DFT results

CuMgS₂O₈ [P2₁/c, monoclinic] by r2SCAN+U (remark: without scattering by spins) → a-axis lattice thermal conductivity κ_lat at 300 K (r2SCAN+U, phonon BTE) 3.77 W/m·K, b-axis lattice thermal conductivity κl at T = 300 K from Boltzmann transport theory at the r²SCAN+U level 4.56 W/m·K, c-axis lattice thermal conductivity at 300 K from the Boltzmann transport equation with r2SCAN+U 4.39 W/m·K, largest principal value of the r2SCAN+U BTE lattice thermal conductivity tensor at 300 K 4.56 W/m·K, average lattice thermal conductivity of the isotopically pure crystal at 300 K (BTE, r2SCAN+U) 3.99 W/m·K
Sr-Ag-Zn-Sn compound SrAgZnSn₂ [I-4m2, tetragonal], Sn-119 Mossbauer data by r2SCAN → Sn Mössbauer shift δ (w.r.t. CaSnO₃ or SnO₂) 1.90 mm/s, Sn quadrupole splitting -0.68 mm/s, EFG tensor eigenvalue Vzz for Sn 8.04 ×10²¹ V/m², Sn-site field-gradient asymmetry parameter 0.35
ScNiSn [F-43m] by r2SCAN → N(E) within ~0.2 eV of EF 0.984 states/eV per atom, mean carrier speed at the Fermi energy 3.120 10⁵ m/s, polarization-averaged intraband plasma energy 4.151 eV, orientation-averaged ρλ product 10.89 10⁻¹⁶ Ω m²
K₃ZnNO₃Cl₄ [Pnma, orthorhombic] by r2SCAN → first moment of the normalized potassium partial phonon density of states 105 cm^-1, first moment of the normalized zinc partial phonon density of states 156 cm^-1, first moment of the normalized nitrogen partial phonon density of states 938 cm^-1, first moment of the normalized chlorine partial phonon density of states 141 cm^-1, first moment of the normalized oxygen partial phonon density of states 459 cm^-1
Ag₂Te₄O₁₁ [P-1, triclinic] by r2SCAN + spin-orbit coupling (remark: The holes are so heavy that they may hop rather than move in bands, which the calculation assumes) → intrinsic σ/τ at 900 K 0.00012 ×10¹⁸ per Ω m s
Sc₅Sb₄Te [I4/m, tetragonal], (310) surface plane, Sc₅Sb₄Te termination above Sc₅Sb₄Te by r2SCAN+rVV10 → average surface stress (fxx + fyy)/2 (positive in tension) 1.5 N/m
1T-PtS₂ [P-3m1, trigonal], at a temperature of 300 K by r2SCAN+rVV10 → median vg of heat-carrying phonons along the κ_max direction 2.6 km/s, median phonon scattering time for heat-carrying modes in the direction of best heat conduction 42 ps
ScPSe₂S₂ [P-1, triclinic] by r2SCAN+rVV10 → shear modulus G 14.5 GPa, tensile modulus 36.2 GPa, ν 0.25, crystallographic density Dx 3.48 g/cm³, bulk modulus (K) 20.0 GPa, universal anisotropy index A^U 3.3